DFT results

Sc6PdIn5 (Cmmm) | r²SCAN | elastic tensor component C11: 121 GPa | elastic tensor component C12: 34.7 GPa | elastic tensor component C13: 74.2 GPa | elastic tensor component C22: 119 GPa | elastic tensor component C23: 73.0 GPa | elastic tensor component C33: 100 GPa
RbK2HgF6 (P21/c) | r²SCAN | average mercury spin moment with its induced spin polarisation included: 1 μB
VW3Cr2B4 (Amm2) | r²SCAN | shortest B–B bond length: 1.82 Å | first-neighbor distance r(Cr–B): 2.27 Å | first-neighbor distance r(V–B): 2.27 Å | first-neighbor distance r(W–B): 2.30 Å
MgHgCd2S4 (I-42m), Hg vacancy | r2SCAN+rVV10 with HSE06 band edges (remark: further charges may be stable) | unpaired electron count at charge +4: 0.00 | unpaired electron count at charge +2: 0.00 | unpaired electron count at charge -1: 1 | unpaired electron count at charge -2: 0.00
Ca2PtInGaAs3(10-12) (P3m1) | r2SCAN+rVV10 | γ_surf: 0.97 J m-2
Co3MnO8 (P63mc) | r2SCAN+U | V/N: 9.5 Å³/atom
GeSe2F5 (C2/m) | r2SCAN+rVV10 (remark: has imaginary modes; without LO-TO splitting) | highest optical phonon frequency at Γ: 687 cm-1
PbS (Pnma) | r2SCAN+rVV10 | first-neighbor distance r(Pb–S): 2.73 Å
Sr2YPd4Sn3 (P-4m2) | r²SCAN | DOS at the Fermi level: 0.46 per eV per atom
SrY2Te4 (P2/m) | GGA-PBEsol | electron band mass: 0.34 mₑ
tungsten difluoride dioxide (WO2F2) (Cmcm) | r2SCAN+rVV10 | ω_max: 1076 cm-1 | frequency of the highest longitudinal optical (LO) mode at the Γ point: 1005 cm-1 | ⟨ω_ph⟩: 380 cm-1 | Debye temperature Θ_D based on the mean phonon frequency ⟨ω⟩: 730 K | width of the widest forbidden frequency range between phonon bands: 199 cm-1 | E_ZPE: 70.7 meV/atom
MoMnRu6 (P-6m2), j: 0.95, double counting: fixed, bands: r2scan, kelvin: 600 | r2SCAN+DMFT at 600 K with J = 0.95 eV and a fixed double counting, paramagnetic | paramagnetic DMFT band gap: 0.0 eV | largest long-lived local moment along one axis in paramagnetic DMFT: 1.83 μB | largest equal-time local moment ⟨m_z²⟩^(1/2) from dynamical mean-field theory (DMFT): 2.84 μB
HoV6Sn6(10-10) (P6/mmm), outermost layer 2 Sn, subsurface 4 V and, on the other side, outermost layer HoV2Sn2, subsurface 2 Sn | r²SCAN | avg. surface energy γ_s: 1.61 J m-2 | mean direction-averaged surface stress (tensile positive): 0.6 N/m
2-MnP4 (P-1) | r²SCAN | VBM shift per unit temperature at 300 K excluding lattice expansion: 0.03 meV/K | zero-point renormalization of the valence band maximum at fixed lattice parameters: 18 meV | electron–phonon renormalisation of the valence band maximum at 300 K with fixed lattice parameters: 23 meV
Rb2Fe(SO4)2·6H2O Tutton salt | r2SCAN+U | rigidity modulus: 9.6 GPa | modulus of elasticity: 25.6 GPa | Poisson ratio: 0.34 | ρ: 2.54 g/cm3 | bulk modulus −V(∂P/∂V): 25.8 GPa | universal anisotropy factor A_U: 0.69; vs experiment: density 2.516 g/cm³
CuGaTe2 (110) (I-42d) on a ZnTe (110) (F-43m) substrate | r2SCAN+rVV10 (remark: this method missed its lab check) | CBM of CuGaTe2 relative to ZnTe: -0.41 eV
Ge6SiC (P3m1), -1.5% isotropic strain within the (0001) plane | HSE | theoretical bandgap energy: 0.00 eV
BeSO4·4H2O (I-4c2) | r2SCAN+rVV10 | ΔH_f: -1.40 eV/atom; vs experiment: formation enthalpy -2411.2 kJ/mol for BeSO4(H2O)4 (298 K)
Zn2Al2O5 (Ima2) | MS1 | V/N: 9.9 Å³/atom
Y4Ag2AuAl (R-3m) | r²SCAN | bulk modulus K: 76 GPa
RbPuCl6 (P-31c) | r2SCAN+rVV10 | absolute value of the spin moment μ_S at the Pu site (SOC included): 2.94 μB
KLaTi2O6 (Amm2) | BLYP | electron band mass: 0.62 mₑ
Ag2MgSnSe4 (I-42m) | r2SCAN+rVV10 and r2SCAN | dimensionless Fröhlich coupling strength for electrons: 0.222 | electron polaron binding energy: 6.0 meV | electron effective mass including polaronic renormalisation: 0.10 mₑ | α_h: 0.555 | hole polaron binding energy: 15 meV | polaron-renormalised hole mass: 0.79 mₑ
ordered Ta0.75Nb0.25Fe2 (R3m) | r²SCAN | V/N: 13.5 Å³/atom
LiCdAlTe3 (Cm) | r²SCAN (remark: without LO-TO splitting) | highest optical phonon frequency at Γ: 340 cm-1
SnPb3SeTe3 (R3m) | PBEsol+SOC (remark: doubtful: it includes the strain energy of another functional's geometry) | ΔH_f: -0.35 eV/atom
ThSnI6 (P-31c), 119Sn Mössbauer spectroscopy | r2SCAN+rVV10 | Sn Mössbauer shift δ (w.r.t. CaSnO3 or SnO2): 3.99 mm/s | quadrupole splitting (QS) at the Sn site: -0.02 mm/s | EFG tensor eigenvalue V_zz for Sn: 0.29 ×10²¹ V/m² | quadrupole asymmetry parameter for tin: 0.00
CrAsSe (Pca21) | r²SCAN | electron DOS mass m_de: 1.1 mₑ | effective density of states in the conduction band at 300 K: 2.9e+19 cm^-3 | energy offset of the next same-spin conduction band: 0.00 eV | energy offset to the CBM of the other spin channel: 0.42 eV | m_h: 0.52 mₑ | density of states effective mass of holes: 2.3 mₑ
silver dicyanamide (AgC2N3) (Pnma), at 8 GPa | r²SCAN | theoretical bandgap energy: 3.16 eV
Ag2Te2Se (P-1) | r2SCAN+rVV10 | plasma frequency ω_p: 1.47 eV | Fermi velocity v_F (rms): 3.60 ×10⁵ m/s | ρ·λ: 97.4 ×10⁻¹⁶ Ω m² | ω_p,min: 0.76 eV | largest principal plasma frequency: 1.90 eV | product of bulk resistivity and mean free path (ρ_0λ) along the optimal axis: 68.5 ×10⁻¹⁶ Ω m²
Y2HfRh5Ga2 (P4/mbm) | r²SCAN | plasma frequency ω_p: 3.76 eV | Fermi velocity v_F (rms): 5.16 ×10⁵ m/s | ρ·λ: 18.8 ×10⁻¹⁶ Ω m² | ω_p,min: 2.24 eV | largest principal plasma frequency: 5.69 eV | product of bulk resistivity and mean free path (ρ_0λ) along the optimal axis: 8.41 ×10⁻¹⁶ Ω m²
Cu3Au (111)/RuSi (110) stack | r2SCAN+rVV10 | work of separation W_sep: 3.03 J m-2 | work of adhesion (limited to the metal's work of cohesion): 3.03 J m-2 | wetting angle θ: 31 deg | interfacial separation: 2.12 Å